| Compound | Symmetry | Method | Enthalpy of formation [eV atom⁻¹] |
|---|---|---|---|
| olivine Tm₂ZnS₄ | - | DFT-LDA | -1.8 |
| CsBeScSe₃ | Cmcm | r2SCAN+rVV10 | -1.6 |
| V₈MoW₃Ni₄ | I4/mmm | HSE06 hybrid DFT | 0.0 |
| MgSn₅N₄ | Pmm2 | r2SCAN+rVV10 | -0.1 |